Computed values

## Cs2TlGaO4 in I-4
r2SCAN meta-GGA results
volume of the conventional unit cell: 317.6 Å³
number of formula units Z: 2

## Be₃HgZn₃Te₇ in R3m, #160
HSE06 hybrid DFT results
volume of the conventional unit cell (hexagonal axes): 1130 Å³
number of atoms in the cell: 42

## HfW₇ in C2/m, #12
r2SCAN meta-GGA results
volume of the conventional unit cell (Z = 2): 261.8 Å³

## NdRh₂Pd₄InB in P4mm, #99
r2SCAN meta-GGA results
volume of the conventional unit cell (Z = 1): 141.4 Å³

## ordered Rb₀.₂₅K₀.₅Na₀.₂₅Br in P2/m, #10
DFT (PBEsol) results
volume of the conventional unit cell: 274.1 Å³
number of atoms in the cell: 8

## KLiS in P6₃/mmc, #194
PET-OMAD-S+D3(BJ) (machine-learned potential) results
volume of the conventional unit cell (6 atoms): 124.6 Å³

## Li₂CdSiSe₄ in I4̄, #82
r2SCAN meta-GGA results
volume of the conventional unit cell (Z = 2): 389.0 Å³
volume per atom: 24.31 Å³

## SrGa₄ in I4/mmm, #139
DFT-LDA results
volume of the conventional unit cell: 196.7 Å³
number of formula units Z: 2

## RuPt3 in P4/nmm
DFT (PBEsol) results
volume of the conventional unit cell (8 atoms): 116.7 Å³

## β-CoAl
MACE-MPA-0 (machine-learned potential) results
volume of the conventional unit cell: 23.15 Å³
number of atoms in the cell: 2

## SnSiGe2 in Pmm2
DFT (PBE) results
volume of the conventional unit cell: 103.4 Å³
number of formula units Z: 1

## BiSb₃S₄O₄ in Amm2, #38
DFT (PBEsol) results
volume of the conventional unit cell: 419.8 Å³
number of atoms in the cell: 24
volume per atom: 17.49 Å³

## W3MoS2Se6 in Pmm2
rVV10 results
volume of the conventional unit cell: 248.1 Å³
number of formula units Z: 1

## CuAg₂Zn₄ in P1, #1
r2SCAN meta-GGA results
volume of the conventional unit cell: 204.1 Å³
number of atoms in the cell: 14

## HoI₂Br in C2/m, #12
r2SCAN+rVV10 results
volume of the conventional unit cell (16 atoms): 638.6 Å³

## InAlN2 in Pmn21
CHGNet 0.3.0 (machine-learned potential) results
volume of the conventional unit cell: 104.5 Å³
number of formula units Z: 2

## RbNiBr₃ in Pm3̄m, #221
r2SCAN+rVV10 results
volume of the conventional unit cell (Z = 1): 132.5 Å³
volume per atom: 26.50 Å³

## Pt₂AuSn₄ in R3̄m, #166
r2SCAN meta-GGA results
volume of the conventional unit cell (hexagonal axes, Z = 3): 464.1 Å³
volume per atom: 22.10 Å³

## Ti₄CrN₄ in I4/m, #87
SevenNet-l3i5 (machine-learned potential) results
volume of the conventional unit cell (18 atoms): 183.9 Å³
volume per atom: 10.21 Å³

## WIr₂Co in Amm2, #38
r2SCAN meta-GGA results
volume of the conventional unit cell: 220.4 Å³
number of formula units Z: 4

## CsRbFe₂Cl₈ in C2/m, #12
r2SCAN+U+rVV10 results
volume of the conventional unit cell: 779.3 Å³
number of formula units Z: 2

## Zr3Nb13 in Pm-3m
r2SCAN meta-GGA results
volume of the conventional unit cell: 301.3 Å³
number of atoms in the cell: 16

## TlHBr₂ in I4/mcm, #140
MACE-MPA-0 (machine-learned potential) results
volume of the conventional unit cell: 487.5 Å³
number of formula units Z: 4

## ScZr₂C₃ in I4/mmm, #139
DFT-LDA results
volume of the conventional unit cell (12 atoms): 147.4 Å³